Simulation summary

formula, space group, method, result
orthorhombic Sr₂CuS₃, "Immm, no. 71", DFT (r2SCAN), "ε″ (interband, 0.5 eV) 0.00; ε″ (interband, 0.75 eV) 0.02; ε″ (interband, 1 eV) 0.46; ε″ (interband, 1.25 eV) 0.45; ε″ (interband, 1.5 eV) 0.36; ε″ (interband, 2 eV) 0.74"
hexagonal La₃IrIn₃Ge₂, "P6̄2m, no. 189", DFT (r2SCAN), "ε″ (interband, 3 eV) 20; ε″ (interband, 5 eV) 7.3"
La3Ga4Ge, I4/mcm, DFT (r2SCAN), "ε″ (interband, 3 eV) 13; ε″ (interband, 5 eV) 8.5"
tetragonal MgPt₂Cu, "I4/mmm, no. 139", DFT (r2SCAN), "ε″ (interband, 3 eV) 11; ε″ (interband, 5 eV) 5.9"
cubic HfNiZnAl, "F4̄3m, no. 216", DFT (r2SCAN), "ε″ (interband, 3 eV) 15; ε″ (interband, 5 eV) 11"
tetragonal ordered Hf₂.₅Ti₀.₅In₂, "P4/mmm, no. 123", DFT (r2SCAN), "ε″ (interband, 3 eV) 15; ε″ (interband, 5 eV) 11"
tetragonal BaRu₄B₄, "P4₂/n, no. 86", DFT (r2SCAN), "ε″ (interband, 3 eV) 17; ε″ (interband, 5 eV) 9.5"
hexagonal EuTl₂, "P6₃/mmc, no. 194", DFT (r2SCAN), "ε″ (interband, 3 eV) 12; ε″ (interband, 5 eV) 4.1"
tetragonal Ba₄Sb₂N, "I4/mmm, no. 139", r2SCAN+rVV10, "ε″ (interband, 0.5 eV) 7.1; ε″ (interband, 0.75 eV) 2.5; ε″ (interband, 1 eV) 0.71; ε″ (interband, 1.25 eV) 0.48; ε″ (interband, 1.5 eV) 0.49; ε″ (interband, 2 eV) 2.6"
tetragonal Ba₂ScPd₄Sn₃, "P4̄m2, no. 115", DFT (r2SCAN), "ε″ (interband, 3 eV) 7.1; ε″ (interband, 5 eV) 6.1"
tetragonal Sr₂Ag₄GeSb₃, "P4̄m2, no. 115", r2SCAN+rVV10, "ε″ (interband, 3 eV) 12; ε″ (interband, 5 eV) 6.3"
orthorhombic La₃Zn₂Ga₃, "Cmcm, no. 63", DFT (r2SCAN), "ε″ (interband, 3 eV) 13; ε″ (interband, 5 eV) 7.7"